Computed values

[r2SCAN+rVV10 with HSE06 band edges] I-42d ZnCN2(110) on Pca21 CoAsS(120): valence offset (film less substrate) = -0.826 eV, conduction offset (film less substrate) = 2.31 eV
[r2SCAN+rVV10 with HSE06 band edges] MgF2(101) on top of AlInN2(110) [wurtzite (10-10)]: valence offset (film less substrate) = -4.56 eV, conduction offset (film less substrate) = 2.56 eV
[r2SCAN+rVV10 with HSE06 band edges] CuBr(110) on top of Ar(100), lattice match 2: valence offset (film less substrate) = 5.01 eV, conduction offset (film less substrate) = -3.22 eV
[r2SCAN+rVV10 with HSE06 band edges] TiO2(100) (P4_2/mnm) on top of PbCl2(100), lattice match 2: valence offset (film less substrate) = -0.279 eV, conduction offset (film less substrate) = -1.16 eV
[r2SCAN+rVV10 with HSE06 band edges] Fd-3m Ca2Ta2O7(100) on I-4 Cu2ZnSnS4(001): valence offset (film less substrate) = -1.33 eV, conduction offset (film less substrate) = 1.06 eV
[r2SCAN+rVV10 with HSE06 band edges] cubic LaAlO3(110) on top of Gd3BiO3(20-1) (remark: 4f levels left out): valence offset (film less substrate) = -4.84 eV, conduction offset (film less substrate) = -0.60 eV
[r2SCAN+rVV10 with HSE06 band edges] I-42d CuGaS2(101) on Pm-3m SrTiO3(110): valence offset (film less substrate) = 1.90 eV, conduction offset (film less substrate) = 0.749 eV
[r2SCAN+rVV10 with HSE06 band edges] Bi2GeTe4(0001) on top of SrV2O6(100): valence offset (film less substrate) = 3.53 eV
[r2SCAN+rVV10 with HSE06 band edges] P4mm BaTiO3(100) on P-4m2 HgCdTe2(001) [zincblende (100)]: valence offset (film less substrate) = -2.40 eV, conduction offset (film less substrate) = 0.456 eV
[r2SCAN+rVV10 with HSE06 band edges] Na2Te(110) on top of KAgO(110): valence offset (film less substrate) = 0.839 eV, conduction offset (film less substrate) = 0.599 eV
[r2SCAN+rVV10 with HSE06 band edges] YOF(0001) on top of SiO2(101) (I-42d): valence offset (film less substrate) = 1.03 eV, conduction offset (film less substrate) = -0.14 eV
[r2SCAN+rVV10 with HSE06 band edges] P21/c ZnAs2(100) on Pnma Sb2Se3(101): valence offset (film less substrate) = 0.92 eV, conduction offset (film less substrate) = 0.46 eV
[r2SCAN+rVV10 with HSE06 band edges] SrZnO2(100) on top of LuNbO4(010): valence offset (film less substrate) = 1.28 eV, conduction offset (film less substrate) = -0.0692 eV
[r2SCAN+rVV10 with HSE06 band edges] TiPtGe(100) on top of monoclinic Ga2O3(100): valence offset (film less substrate) = 3.47 eV, conduction offset (film less substrate) = 0.802 eV
[r2SCAN+rVV10 with dielectric-dependent hybrid r2SCAN band edges] CdSnP2(101) on top of CuInSe2(101), lattice match 2 (remark: this method missed its lab check): valence offset (film less substrate) = 0.26 eV, conduction offset (film less substrate) = 0.78 eV
[r2SCAN+rVV10 with HSE06 band edges] WSe2(0001) on top of Ge3N4(10-10): valence offset (film less substrate) = 0.262 eV, conduction offset (film less substrate) = -2.15 eV